Compound, Symmetry, Theory, Average first-shell bond length around the Si site [Å]
monoclinic La3Ru2Si3, "C2/m, no. 12", DFT (r2SCAN), 3.111